Simulation summary

compound; space group; functional; volume [Å³/atom]
Ni3Ga2Sb4; P21/m; r²SCAN+rVV10; 18.6